DFT results

At the r2SCAN level, Pd₁₂Cu₃Ga in P4/mmm, no. 123 shows a ⟨ε2^inter⟩ (800–2500 nm) of 43.

At the r2SCAN level, Sc₆Ru₅ in Immm, no. 71 shows a ⟨ε2^inter⟩ (800–2500 nm) of 34.

According to r2SCAN, ScZrRuAl in P4mm, no. 99 has a ⟨ε2^inter⟩ (800–2500 nm) of 32.

At the r2SCAN level, NbRhPtCu in I-4m2 shows a ⟨ε2^inter⟩ (800–2500 nm) of 20.

According to r2SCAN, Ba₂Sr₃Al₉ in R-3m, no. 166 has a ⟨ε2^inter⟩ (800–2500 nm) of 32.

According to r2SCAN, Sc₂HfCo in Pnma, no. 62 has a ⟨ε2^inter⟩ (800–2500 nm) of 31.

At the r2SCAN level, La₂RhCu₃As₄ in P-4m2, no. 115 shows a ⟨ε2^inter⟩ (800–2500 nm) of 27.

According to r2SCAN, PtZn₂Al₆ in Immm, no. 71 has a ⟨ε2^inter⟩ (800–2500 nm) of 21.

According to r2SCAN, AcPtAl₄Si₂ in P4/mmm, no. 123 has a ⟨ε2^inter⟩ (800–2500 nm) of 23.

At the r2SCAN level, Pd8PtTe2 in C2/m shows a ⟨ε2^inter⟩ (800–2500 nm) of 58.

According to r2SCAN+rVV10, La₆Rh₂IrTe₃ in C2/m, no. 12 has a ⟨ε2^inter⟩ (800–2500 nm) of 6.6.

At the r2SCAN level, Y₃Cu₄Ge₄ in Immm, no. 71 shows a ⟨ε2^inter⟩ (800–2500 nm) of 18.

According to r2SCAN, La4Rh3Pt in Pmm2 has a ⟨ε2^inter⟩ (800–2500 nm) of 31.

At the r2SCAN level, Ti5InBi2 in I4/mcm shows a ⟨ε2^inter⟩ (800–2500 nm) of 35.

According to r2SCAN, YNi₄Sn₆ in I-42m, no. 121 has a ⟨ε2^inter⟩ (800–2500 nm) of 38.

According to r2SCAN, Sr₂Au₁₅Sn₂ in R-3m, no. 166 has a ⟨ε2^inter⟩ (800–2500 nm) of 44.